First-principles data

In3AlP2Sb2 (space group Cm) by r²SCAN -> formation energy from the elements -0.3 eV/atom
monoclinic RuPd₃SiGe₃ (space group #6) by r²SCAN -> formation energy from the elements -0.4 eV/atom
orthorhombic Ca₃Mg₃Ga₈ (space group #71) by r²SCAN -> formation energy from the elements -0.4 eV/atom
orthorhombic ScInN₂ (space group #31) by GGA-PBEsol -> formation energy from the elements -0.9 eV/atom
Gd10Lu3Sc3O24 (space group R3) by r²SCAN -> formation energy from the elements -3.7 eV/atom
monoclinic NaYPu₂S₄ (space group #10) by r²SCAN -> formation energy from the elements -2.1 eV/atom
rhombohedral RbLaPo₂ (space group #166) by r2SCAN+rVV10 -> formation energy from the elements -1.5 eV/atom
cubic FeCo₃Si₈ (space group #221) by r²SCAN -> formation energy from the elements -0.3 eV/atom
Ba4PoO6 (space group R-3c) by r²SCAN -> formation energy from the elements -2.4 eV/atom
ZrInAl2 (space group I-4m2) by r²SCAN -> formation energy from the elements -0.4 eV/atom
monoclinic Na₅SrTaP₄ (space group #9) by r²SCAN -> formation energy from the elements -0.8 eV/atom
rhombohedral Cu₈Al₇TiO₁₆ (space group #166) by B3LYP -> formation energy from the elements -2.4 eV/atom